Computed values

formula	space group	functional	unscreened plasma energy of free electrons [eV]	least unscreened plasma energy over polarisations [eV]	lowest plasmon [eV]	plasmonic quality −ε1/ε2 at 633 nm	sunlight absorbed by an opaque piece [%]	daylight through a 10 nm film [%]
BaZnIn	P-6m2	r2SCAN	3.42	2.57	9.52	0.57	45	47